Computed values

CoCu₂In₂ (space group P3m1, trigonal) | DFT-PBEsol | volume of the unit cell 79.36 Å³ | number of formula units Z 1
Ca₂Ni₃PtSi₄ (space group P4̄m2, tetragonal) | DFT-r2SCAN | unit cell volume (10 atoms) 154.2 Å³
Ba2CuTaTe5 (space group P1) | DFT-r2SCAN | unit cell volume (Z = 8) 2699 Å³
CrO (space group Pmmn, orthorhombic) | r²SCAN+U | unit cell volume 46.88 Å³ | number of atoms in the cell 4